DFT results

Q: What does PBEsol give for TaC (Cmcm, No. 63)?
A: The volume of the unit cell (Z = 4) is 95.61 Å³.

Task: estimate the r²SCAN result for NiAs-type TiSe (P6_3/mmc, No. 194).
Answer: volume of the unit cell (Z = 2) 72.24 Å³

Task: estimate the MEAM (force field) result for MnFeCo3Ni3 (R-3m, No. 166).
Answer: volume of the unit cell (hexagonal axes) 269.9 Å³ and number of formula units Z 3

Task: estimate the HSE06 result for Cd4S2SeTe (P3m1).
Answer: volume of the unit cell 229.5 Å³ and number of atoms in the cell 8

Task: estimate the HSE06 result for PtZn3 (I4/mmm).
Answer: volume of the unit cell 114.0 Å³ and number of atoms in the cell 8

Task: estimate the optB88-vdW result for HfO2 (P4_2/nmc, No. 137).
Answer: volume of the unit cell 66.39 Å³ and number of atoms in the cell 6

Task: estimate the PBE+U result for K2Ni6O7 (P4_2/mnm, No. 136).
Answer: volume of the unit cell (Z = 2) 365.4 Å³ and volume per atom 12.18 Å³

Task: estimate the r²SCAN result for sphalerite (ZnS).
Answer: volume of the unit cell 156.6 Å³ and number of formula units Z 4

Q: What does r²SCAN give for MgAl2O4 (Cmce)?
A: The volume of the unit cell is 286.4 Å³ and the number of atoms in the cell is 28.

Q: What does SevenNet-l3i5 (machine-learned potential) give for YGa4AlN6 (P3m1, No. 156)?
A: The volume of the unit cell (12 atoms) is 150.6 Å³.

Q: What does r²SCAN give for Sc2Cu3RhSi4 (C222, No. 21)?
A: The volume of the unit cell is 295.4 Å³ and the number of formula units Z is 2.

Task: estimate the r²SCAN+U result for CuF (P3121).
Answer: volume of the unit cell (6 atoms) 72.90 Å³